DFT results

Task: estimate the PBEsol+DMFT result for MnFe2Co3Si6 [C2/m].
Answer: maximum dynamically screened moment of a d shell in the paramagnetic state 0.316 Bohr magnetons, largest instantaneous d-shell magnetic moment 1.723 Bohr magnetons and effective mass enhancement 1.423

Task: estimate the PBEsol+DMFT result for CrPS4 [C2/m].
Answer: maximum dynamically screened moment of a d shell in the paramagnetic state 3.095 Bohr magnetons and largest instantaneous d-shell magnetic moment 3.304 Bohr magnetons

Task: estimate the PBEsol+DMFT result for rhombohedral NiAg₆ [R3̄m].
Answer: maximum dynamically screened moment of a d shell in the paramagnetic state 0.493 Bohr magnetons, largest instantaneous d-shell magnetic moment 0.996 Bohr magnetons and effective mass enhancement 1.983

Task: estimate the PBEsol+DMFT result for orthorhombic VNbP₂ [Pmc2₁].
Answer: maximum dynamically screened moment of a d shell in the paramagnetic state 0.247 Bohr magnetons, largest instantaneous d-shell magnetic moment 1.878 Bohr magnetons and effective mass enhancement 1.244

Q: What does PBEsol+DMFT give for orthorhombic Fe₄Ag₃Pt₂ [Imm2]?
A: The maximum dynamically screened moment of a d shell in the paramagnetic state is 2.540 Bohr magnetons and the largest instantaneous d-shell magnetic moment is 2.764 Bohr magnetons.

Task: estimate the PBEsol+DMFT result for hcp Fe [P63/mmc].
Answer: maximum dynamically screened moment of a d shell in the paramagnetic state 0.316 Bohr magnetons, largest instantaneous d-shell magnetic moment 1.855 Bohr magnetons and effective mass enhancement 1.537

Task: estimate the PBEsol+DMFT result for a sheet of TiTe2 [P63mc] (1 layer).
Answer: maximum dynamically screened moment of a d shell in the paramagnetic state 0.123 Bohr magnetons, largest instantaneous d-shell magnetic moment 1.531 Bohr magnetons and effective mass enhancement 1.161

Q: What does PBEsol+DMFT give for Hf2Nb2CN3 [Pmmm]?
A: The maximum dynamically screened moment of a d shell in the paramagnetic state is 0.082 Bohr magnetons, the largest instantaneous d-shell magnetic moment is 1.629 Bohr magnetons and the effective mass enhancement is 1.074.

Q: What does PBEsol+DMFT give for orthorhombic Cr₂OSBr₂ [Pmmn] (at 0.5 GPa)?
A: The maximum dynamically screened moment of a d shell in the paramagnetic state is 3.085 Bohr magnetons and the largest instantaneous d-shell magnetic moment is 3.262 Bohr magnetons.

Q: What does PBEsol+DMFT give for HfFe2Al [Pm-3m]?
A: The maximum dynamically screened moment of a d shell in the paramagnetic state is 0.335 Bohr magnetons, the largest instantaneous d-shell magnetic moment is 1.682 Bohr magnetons and the effective mass enhancement is 1.450.

Q: What does PBEsol+DMFT give for cubic CoPt₇ [Fm3̄m] (+2% isotropic strain within the (001) plane)?
A: The maximum dynamically screened moment of a d shell in the paramagnetic state is 1.905 Bohr magnetons and the largest instantaneous d-shell magnetic moment is 2.019 Bohr magnetons.

Q: What does PBEsol+DMFT give for tetragonal CuZrF₆ [I4/m]?
A: The maximum dynamically screened moment of a d shell in the paramagnetic state is 0.960 Bohr magnetons and the largest instantaneous d-shell magnetic moment is 0.982 Bohr magnetons.

Task: estimate the PBEsol+DMFT result for MoMnFeGa [F-43m].
Answer: maximum dynamically screened moment of a d shell in the paramagnetic state 0.148 Bohr magnetons, largest instantaneous d-shell magnetic moment 1.914 Bohr magnetons and effective mass enhancement 1.323

Task: estimate the PBEsol+DMFT result for tetragonal TiPtGe [P4/nmm].
Answer: maximum dynamically screened moment of a d shell in the paramagnetic state 0.000 Bohr magnetons, largest instantaneous d-shell magnetic moment 1.563 Bohr magnetons and effective mass enhancement 1.080

Task: estimate the PBEsol+DMFT result for the (112̄0) facet of trigonal SrPtPdO₆ [P312] (thickness t = 7.8 Å).
Answer: maximum dynamically screened moment of a d shell in the paramagnetic state 0.058 Bohr magnetons, largest instantaneous d-shell magnetic moment 1.167 Bohr magnetons and effective mass enhancement 1.010

Q: What does PBEsol+DMFT give for a rhodium dopant on a niobium site (RhNb) in cubic NbO [Pm3̄m] (with 8.33% rhodium)?
A: The maximum dynamically screened moment of a d shell in the paramagnetic state is 0.922 Bohr magnetons and the largest instantaneous d-shell magnetic moment is 1.583 Bohr magnetons.